First-principles data

compound & symmetry & theory & result \\
\hline
ordered Rb$_{0.5}$K$_{0.5}$InSbH & Pm, no. 6 & PBEsol0 & calculated band gap 2.0 eV \\
Sr$_{2}$SnSe$_{3}$ & P-3m1, no. 164 & HSE06 & calculated least direct gap 1.92 eV; calculated band gap with spin-orbit coupling 1.86 eV; calculated least direct gap with spin-orbit coupling 1.86 eV \\